Computed values

We ran r2SCAN+rVV10 on In2GeSe2 [P3m1] and found that its unit cell volume (Z = 16) is 2245 Å³. We ran PET-OMAD-S (machine-learned potential) on AlInSb2 [P-4m2] and found that its unit cell volume is 126.9 Å³ and its number of formula units Z is 1. When CsSSeTi [Pmm2] is calculated with LDA, the unit cell volume is 124.4 Å³, the number of atoms in the cell is 4 and the volume per atom is 31.10 Å³. When hexagonal O3W [P6/mmm] is calculated with MACE-MPA-0 (machine-learned potential), the unit cell volume is 188.4 Å³ and the number of atoms in the cell is 12. When CInNb2 MAX phase is calculated with r2SCAN, the unit cell volume is 126.7 Å³ and the number of atoms in the cell is 8. When GaO [Pbca] is calculated with r2SCAN, the unit cell volume (Z = 8) is 229.1 Å³. When N4NbTiZr2 [P4mm] is calculated with PBEsol, the unit cell volume (Z = 1) is 87.37 Å³. When Cu5Hg [Cmmm] is calculated with MACE-MPA-0 (machine-learned potential), the unit cell volume is 163.0 Å³ and the number of formula units Z is 2. When SiS2 [Pna21] is calculated with r2SCAN, the unit cell volume is 265.9 Å³ and the number of atoms in the cell is 12. When BaAg2AlS4 [I222] is calculated with PET-OMAD-S (machine-learned potential), the unit cell volume is 353.7 Å³, the number of atoms in the cell is 16 and the volume per atom is 22.11 Å³. We ran PET-MAD-S 1.6 (machine-learned potential) on Hf7Ta [I4/mmm] and found that its unit cell volume (Z = 2) is 342.9 Å³. We ran r2SCAN on ClTl [Pm-3m] and found that its unit cell volume (2 atoms) is 56.40 Å³. When GdMoO6Sr2 [P21/c] is calculated with PBE+U, the unit cell volume (Z = 2) is 291.8 Å³. When Al5In2Sb7 [I-4m2] is calculated with SevenNet-l3i5 (machine-learned potential), the unit cell volume (Z = 2) is 895.1 Å³ and the volume per atom is 31.97 Å³. When Al3GaS4I4 [Cm] is calculated with rVV10, the unit cell volume (24 atoms) is 711.5 Å³ and the volume per atom is 29.65 Å³. When GaMn7N2 [P4/mmm] is calculated with r2SCAN, the unit cell volume (Z = 1) is 124.6 Å³. We ran rev-vdW-DF2 on Ge2SeS [Pmc21] and found that its unit cell volume (8 atoms) is 178.5 Å³. We ran MACE-MPA-0 (machine-learned potential) on Fe2Pd8Pt [C2/m] and found that its unit cell volume (Z = 2) is 328.6 Å³. We ran r2SCAN on MgY2Zn2 [Cmmm] and found that its unit cell volume (10 atoms) is 232.3 Å³ and its volume per atom is 23.23 Å³. When PdIn [Pm-3m] is calculated with MS2, the unit cell volume is 34.21 Å³ and the number of formula units Z is 1. We ran PBE on GeNi4Pt4Si7 [Pm] and found that its unit cell volume is 224.3 Å³ and its number of atoms in the cell is 16. We ran r2SCAN on CSi7 [R3] (remark: doubtful: the cells may differ in a second way, such as a distortion that only some of them made, so their differences needn't come from the stated change) and found that its unit cell volume (hexagonal axes, 24 atoms) is 377.4 Å³. When WMo3S8 [Pmm2] is calculated with MACE-MPA-0+D3(BJ) (machine-learned potential), the unit cell volume is 214.4 Å³ and the number of formula units Z is 1. When delafossite CuScO2 [R-3m] is calculated with r2SCANh, the unit cell volume (hexagonal axes) is 152.2 Å³, the number of formula units Z is 3 and the volume per atom is 12.68 Å³.